Computed values

- β-rubidium oxalate, mobile electrons: HSE06 + spin-orbit coupling absolute Seebeck coefficient S(T = 900 K) at doping level N = 1e+18 cm⁻³ -692 uV/K, absolute Seebeck coefficient S(T = 900 K) at doping level N = 1e+19 cm⁻³ -494 uV/K, absolute Seebeck coefficient S(T = 900 K) at doping level N = 1e+20 cm⁻³ -299 uV/K, absolute Seebeck coefficient S(T = 900 K) at doping level N = 1e+21 cm⁻³ -126 uV/K
- Hf6PdCu in I4/mmm: DFT-r2SCAN heat of formation -0.21 eV atom⁻¹
- RbNb4Br11 in Pmma: r²SCAN+rVV10 11 component of the elastic stiffness tensor in Voigt notation 82.0 GPa, 12 component of the elastic stiffness tensor in Voigt notation 24.2 GPa, 13 component of the elastic stiffness tensor in Voigt notation 15.4 GPa, 22 component of the elastic stiffness tensor in Voigt notation 78.5 GPa, 23 component of the elastic stiffness tensor in Voigt notation 9.1 GPa, 33 component of the elastic stiffness tensor in Voigt notation 36.0 GPa
- La3Ru2Zn in P4/mmm: DFT-r2SCAN atomic volume 23.9 Å³/atom
- CsKBe2Br6 in Cm: mBEEF calculated lowest direct bandgap 5.361 eV
- Ca6Si2NH in P2_1/c: DFT-r2SCAN energy above the ground-state hull 0.0 meV atom⁻¹, energy of cohesion 3.63 eV atom⁻¹, mass per unit volume 2.34 g/cc
- Ta4BTe5 in C2/m: DFT-r2SCAN total DOS at the Fermi energy calculated with SOC 0.28 per eV per atom
- SrVZnF6 in P312: PET-OMat-S (machine-learned potential) isotropic shear modulus μ (Hill approximation) 25.18 GPa, aggregate Young's modulus Y (VRH) 66.90 GPa, single-crystal elastic constant C11 103.1 GPa, single-crystal elastic constant C12 56.06 GPa, single-crystal elastic constant C13 51.68 GPa, single-crystal elastic constant C33 72.83 GPa
- Nb3Cr3C2N4 in P3m1: MACE-MPA-0 (machine-learned potential) (remark: without LO-TO splitting) maximum zone-center phonon frequency (no LO-TO splitting) 579 cm^-1
- AgGa5Se4S4 in P-42m, mobile electrons: HSE06 + spin-orbit coupling largest ratio of power factor to scattering time at 300 K with a thermopower of at least 100 μV/K in magnitude 1.8 ×10¹⁰ W/(m K² s), largest ratio of power factor to scattering time at 600 K with a thermopower of at least 100 μV/K in magnitude 7.4 ×10¹⁰ W/(m K² s), largest ratio of power factor to scattering time at 900 K with a thermopower of at least 100 μV/K in magnitude 28 ×10¹⁰ W/(m K² s)
- amorphous 70HfO2·30ZnO: r²SCAN+rVV10 (remark: a learned potential made the glass) clamped-ion relative permittivity 4.30, static dielectric constant (electronic + ionic) 18.9
- amorphous Ge34Sb34Se32: r²SCAN+rVV10 (remark: a learned potential made the glass) clamped-ion relative permittivity 20.1, static dielectric constant (electronic + ionic) 37.1
- Ba3Ag2Cd2As4 in P-3m1, on the lattice of Ba3Au2Cd2As4: DFT-r2SCAN (remark: doubtful: the gap is so narrow that the bands may be crossed or inverted) calculated lowest direct bandgap 0.096 eV
- LiTiRhGe in F-43m: RPA@r²SCAN heat of formation -0.73 eV atom⁻¹
- niningerite (magnesium sulfide): HSEsol (remark: of the electrons alone, at long wavelengths) index of refraction 2.24, n_max − n_min 0.000; vs experiment: refractive index = 2.271 (at 589 nm, 298 K)
- Nb2RuCu in Cmmm: DFT-HSE06 lowest zone-center optical phonon frequency (negative if imaginary) 122.5 cm^-1